{"compound": "PbIn2I6", "space_group": "#146", "method": "r²SCAN+rVV10", "formation energy [eV per atom]": -0.59}
{"compound": "C11H14N4O2", "space_group": "#1", "method": "r²SCAN+rVV10 shifted to the HSE06 gap", "onset of direct absorption at 1 per μm [eV]": 5.84, "calculated onset above band gap [eV]": 0.08, "onset of direct absorption at 10 per μm [eV]": 6.13, "direct absorption at 589 nm [per μm]": 0.00, "efficiency of an ideal solar cell 0.5 μm thick by direct absorption [%]": 0.0}
{"compound": "Zn7Be8RhS16", "space_group": "P1", "method": "r2SCAN meta-GGA", "volume [Å³ per atom]": 17.1}
{"compound": "Pt5InP", "space_group": "#123", "method": "DFT (PBEsol)", "formation energy [eV per atom]": -0.47}
{"compound": "AgSnF5", "space_group": "#15", "system": "conduction electrons", "method": "r²SCAN + SOC", "Seebeck coefficient at 900 K (doping 1e+18 per cm³) [μV/K]": -554, "Seebeck coefficient at 900 K (doping 1e+19 per cm³) [μV/K]": -357, "Seebeck coefficient at 900 K (doping 1e+20 per cm³) [μV/K]": -172}
{"compound": "CrSCl (chromium sulfide chloride)", "space_group": "#160", "method": "r²SCAN+rVV10", "energy above hull [meV/atom]": 13, "cohesive energy [eV/atom]": 4.00, "density [g/cm³]": 3.33}
{"compound": "tantalum titanium oxide glass (Ta0.9Ti0.1O2.45)", "method": "r²SCAN+rVV10", "remark": "a learned potential made the glass; this method failed its lab check; its conductivities tend to be low", "Allen-Feldman thermal conductivity (100 K) [W/(m K)]": 0.354, "Allen-Feldman thermal conductivity (150 K) [W/(m K)]": 0.476, "Allen-Feldman thermal conductivity (200 K) [W/(m K)]": 0.563, "Allen-Feldman thermal conductivity (250 K) [W/(m K)]": 0.627, "Allen-Feldman thermal conductivity (400 K) [W/(m K)]": 0.736, "Allen-Feldman thermal conductivity (500 K) [W/(m K)]": 0.773}
{"compound": "B2 HfCo", "space_group": "Pm-3m", "measured": "a = 3.165 Å (primitive cubic, powder, mechanically alloyed)", "method": "PBE+D3", "lattice constant a [Å]": 3.134}